Simulation summary

wurtzite zinc sulfide by DFT (PBEsol) → unit cell volume 77.00 Å³, number of formula units Z 2, volume per atom 19.25 Å³